First-principles data

- KTlHgS2 (P2/c, No. 13): r2SCAN+rVV10 energy above the convex hull 78 meV per atom, energy of cohesion 2.65 eV atom⁻¹, density 5.54 g/cm³, spin-orbit-corrected formation energy per atom -0.604 eV atom⁻¹
- CaMn(SeO4)2 (I-4m2, No. 119): r2SCAN+U energy above the convex hull 65 meV per atom, density 4.05 g/cm³
- MnSn4Te5 (I4, No. 79): r2SCAN+rVV10 energy above the convex hull 30 meV per atom, energy of cohesion 3.30 eV atom⁻¹, density 6.38 g/cm³, spin-orbit-corrected formation energy per atom -0.298 eV atom⁻¹
- Ba2VO4 (I4/mmm, No. 139): r2SCAN+U energy above the convex hull 21 meV per atom, density 6.09 g/cm³
- Sr3Mn2PuO9 (P-3m1): r2SCAN+U energy above the convex hull 70 meV per atom, density 6.62 g/cm³
- Ba2SrF6 (Immm, No. 71): r2SCAN energy above the convex hull 12 meV per atom, energy of cohesion 5.43 eV atom⁻¹, density 4.74 g/cm³
- AlTaO4 (Cmmm, No. 65): r2SCAN energy above the convex hull 57 meV per atom, energy of cohesion 6.97 eV atom⁻¹, density 7.29 g/cm³, spin-orbit-corrected formation energy per atom -3.150 eV atom⁻¹; vs expt.: AlTaO4 (alumotantite, Pbcn): density = 7.47 g/cm³
- Mg2Cd2O3(OH)2 (P-3m1, No. 164): r2SCAN+rVV10 energy above the convex hull 32 meV per atom, energy of cohesion 4.15 eV atom⁻¹, density 5.39 g/cm³
- Tb2GeNbN5 (Cmc21, No. 36): r2SCAN (remark: 4f levels left out) energy above the convex hull 0.0 meV per atom, density 8.40 g/cm³
- Ba5Ru3O12 (Pnma): r2SCAN energy above the convex hull 0.0 meV per atom, energy of cohesion 5.38 eV atom⁻¹, density 6.18 g/cm³
- Zn4B6O12Se (I-43m, No. 217): r2SCAN energy above the convex hull 0.0 meV per atom, energy of cohesion 5.71 eV atom⁻¹, density 4.39 g/cm³
- C11H12ClNO4S (P-1, No. 2): r2SCAN+rVV10 energy above the convex hull 327 meV per atom, energy of cohesion 4.69 eV atom⁻¹, density 1.67 g/cm³
- SmHoNCl3 (C2/m): r2SCAN+rVV10 (remark: 4f levels left out) energy above the convex hull 10 meV per atom, density 5.32 g/cm³
- LaCeI5 (P21/m): r2SCAN+rVV10 energy above the convex hull 0.0 meV per atom, energy of cohesion 3.95 eV atom⁻¹, density 5.42 g/cm³, spin-orbit-corrected formation energy per atom -1.666 eV atom⁻¹
- AgScTe2 (R-3m, No. 166): r2SCAN+rVV10 energy above the convex hull 62 meV per atom, energy of cohesion 3.97 eV atom⁻¹, density 6.41 g/cm³, spin-orbit-corrected formation energy per atom -0.860 eV atom⁻¹
- In2AlCrO6 (R3, No. 146): r2SCAN+U energy above the convex hull 53 meV per atom, density 6.34 g/cm³
- K2(H2O2)(C2O4) (C2/c, No. 15): r2SCAN energy above the convex hull 317 meV per atom, energy of cohesion 4.53 eV atom⁻¹, density 2.24 g/cm³
- TlSbSeS (P-1, No. 2): r2SCAN+rVV10 energy above the convex hull 15 meV per atom, energy of cohesion 3.12 eV atom⁻¹, density 6.43 g/cm³, spin-orbit-corrected formation energy per atom -0.349 eV atom⁻¹
- Lu3Al5O12 (Ia-3d, No. 230): r2SCAN energy above the convex hull 0.0 meV per atom, energy of cohesion 6.81 eV atom⁻¹, density 6.72 g/cm³; vs expt.: density = 6.73 g/cm³ (garnet, theoretical density from lattice constant)
- Fr2PtSb2 (Cmcm): r2SCAN+rVV10 energy above the convex hull 0.0 meV per atom, density 7.34 g/cm³, spin-orbit-corrected formation energy per atom -0.550 eV atom⁻¹
- Tl2PbZnBr6 (P1, No. 1): r2SCAN+rVV10 energy above the convex hull 58 meV per atom, energy of cohesion 2.80 eV atom⁻¹, density 5.61 g/cm³, spin-orbit-corrected formation energy per atom -0.900 eV atom⁻¹
- NaRhF5 (C2/c, No. 15): r2SCAN energy above the convex hull 1 meV per atom, energy of cohesion 3.68 eV atom⁻¹, density 3.64 g/cm³
- ErCuS2 (Pnma, No. 62): r2SCAN (remark: 4f levels left out) energy above the convex hull 0.0 meV per atom, density 6.07 g/cm³; vs expt.: ErCuS2 (orthorhombic ErCuS2 type, P212121): density = 6 g/cm³ (X-ray density)
- TlFeBr2F (P4/mmm, No. 123): r2SCAN+U energy above the convex hull 15 meV per atom, density 6.19 g/cm³, spin-orbit-corrected formation energy per atom -1.362 eV atom⁻¹